First-principles data

Within r2SCAN meta-GGA, the (101) monoclinic Be₂ZnTe₃ surface in Cc, monoclinic (terminated by Te over ZnBe₂Te) is found to have an average surface energy of 0.39 J m-2, an offset of the empty surface band minimum below the bulk CBM of 0.27 eV and a directionally averaged mean tensile surface stress f of 0.3 N/m.